Calculated properties

Eu2Sn3O8 (C2/m, No. 12) | r²SCAN | number of electrons in occupied 5d states per Eu atom 0.8 | europium 5d band centre (filled states only, Fermi level at zero) -5.85 eV | number of electrons in occupied 4f states per Eu atom 6.8 | europium 4f band centre (filled states only, Fermi level at zero) -0.25 eV | number of electrons in occupied 5s states per Sn atom 0.7 | tin 5s band centre (filled states only, Fermi level at zero) -9.57 eV
Mn5BeB2 (I4/mcm, No. 140) | r²SCAN | density 6.54 g/cc | signed distance to the hull of all other phases (positive above) 57 meV/atom | atomization energy per atom 4.26 eV/atom | Fermi-level density of states 0.36 per eV per atom
crystalline Zr3TiN4/amorphous ZrO2 stack, interfacial oxygen 4.5 nm⁻² | r²SCAN with HSE06 band edges (remark: a learned potential made the glass; doubtful) | Schottky barrier to the valence band 3.671 eV
CsHSi2O5 (Pnma, No. 62) | r²SCAN | energy separation between the two highest valence bands 0.00 eV